Calculated properties

C₉H₁₈ClNO₂ (P2₁)
functional: r2SCAN+rVV10
electric field gradient (EFG) V_zz at nitrogen nuclei: 2.09 ×10²¹ V/m²
(V_xx − V_yy)/V_zz at the N site: 0.04
unsigned quadrupole coupling constant (QCC) of N: 1.03 MHz
highest pure quadrupole resonance frequency of nitrogen: 0.783 MHz
electric field gradient (EFG) V_zz at chlorine nuclei: -2.83 ×10²¹ V/m²
(V_xx − V_yy)/V_zz at the Cl site: 0.03

MnCr2NbO8 (Cmmm)
functional: r2SCAN+U
electric field gradient (EFG) V_zz at manganese nuclei: 0.81 ×10²¹ V/m²
(V_xx − V_yy)/V_zz at the Mn site: 0.59
unsigned quadrupole coupling constant (QCC) of Mn: 6.48 MHz
highest pure quadrupole resonance frequency of manganese: 1.83 MHz
electric field gradient (EFG) V_zz at chromium nuclei: -4.81 ×10²¹ V/m²
(V_xx − V_yy)/V_zz at the Cr site: 0.81

SnGe₄O₉ (C2)
functional: r²SCAN
remark: signs depend on the cell's orientation
nonlinear optical coefficient d16: 1.01 pm/V
nonlinear optical coefficient d22: 0.87 pm/V
nonlinear optical coefficient d14: 0.14 pm/V
nonlinear optical coefficient d23: -0.05 pm/V

Na₂RbBO₃ (Pmmn), V(Rb) center, under the most favorable growth conditions for the defect
functional: r2SCAN with HSE06 band edges
remark: further charges may be stable
formation energy ΔE_f with the Fermi level at the center of the bandgap: -0.27 eV

GaCdNaF₆ (P3̄1c)
functional: r²SCAN
E_hull: 12 meV per atom
cohesive energy: 3.95 eV atom⁻¹
mass density: 4.57 g/cm³

Y₂SrSe₄ (Cmcm), temperature: 300 K
functional: r2SCAN+rVV10
phonon thermal conductivity along the a axis: 2.5 W/m-K
b-direction phonon thermal conductivity k_ph: 1.9 W/m-K
phonon thermal conductivity parallel to c: 1.6 W/m-K

Ga₂Au₂Ba (I4/mmm)
functional: r²SCAN
atomic volume: 23.2 Å³/atom

W4C3 (R-3m)
functional: MACE-MPA-0 (machine-learned potential)
polycrystalline shear modulus in the Voigt-Reuss-Hill approximation: 103.5 GPa
Hill-averaged Young's modulus: 279.4 GPa
second-order elastic constant C11: 438.4 GPa
second-order elastic constant C12: 208.7 GPa
second-order elastic constant C13: 261.2 GPa
second-order elastic constant C33: 471.9 GPa